Within PBEsol+D3(BJ), Cd1 Cs1 Sb1 (space group P63/mmc) is found to have a conventional cell volume (Z = 2) of 220.2 Å³ and a volume per atom of 36.70 Å³.
ordered Ta0.5Nb0.5Ni3 (space group Cmmm) was studied in DFT-PBEsol, where its conventional cell volume equals 190.3 Å³ and its number of atoms in the cell equals 16.
Within DFT-r2SCAN, Ni2Cu (space group I41/amd) is found to have a conventional cell volume of 258.7 Å³ and a number of atoms in the cell of 24.
Pd5 Sc6 (space group Cmmm) was studied in DFT-r2SCAN, where its conventional cell volume equals 419.3 Å³, its number of atoms in the cell equals 22 and its volume per atom equals 19.06 Å³.
Within optB88-vdW, SrCaI4 (space group Cmmm) is found to have a conventional cell volume of 543.6 Å³, a number of atoms in the cell of 12 and a volume per atom of 45.30 Å³.
Within r2SCAN+rVV10, F8 H2 K1 Tc1 (space group P-1) is found to have a conventional cell volume of 160.0 Å³ and a number of atoms in the cell of 12.
Within r2SCAN+rVV10, LaBi2ScO6 (space group P4/mmm) is found to have a conventional cell volume (Z = 1) of 151.1 Å³.
Within optB86b-vdW, orthorhombic elemental iodine (space group Cmce) is found to have a conventional cell volume of 320.2 Å³ and a number of atoms in the cell of 8.
Within PET-OMat-S+D3(BJ) (machine-learned potential), Li6S2HBr (space group C2) is found to have a conventional cell volume (Z = 2) of 326.9 Å³.
Ni3 Pd1 (space group Cmmm) was studied in MEAM (force field), where its conventional cell volume equals 97.79 Å³ and its number of formula units Z equals 2.
ordered Mg0.5Zn0.5Se (space group P3m1) was studied in DFT-PBEsol, where its conventional cell volume equals 97.03 Å³ and its number of atoms in the cell equals 4.
Within DFT-r2SCAN, Au1 Ga1 Hf4 N2 (space group P-6m2) is found to have a conventional cell volume (Z = 1) of 125.0 Å³ and a volume per atom of 15.63 Å³.